First-principles data

The (101) surface of Mn2Co2GeSi in P1 was studied in RPBE, where its O adsorption energy (RPBE) equals -0.45 eV, its C adsorption energy (RPBE) equals 1.64 eV and its RPBE adsorption energy difference E_ads(C) − E_ads(O) equals 2.08 eV.
Within RPBE, the (001) surface of LuNbSi in P4/nmm is found to have an O adsorption energy (RPBE) of -1.524 eV.
The (210) surface of FeB-type HfSi in Pnma was studied in RPBE, where its O adsorption energy (RPBE) equals -1.31 eV.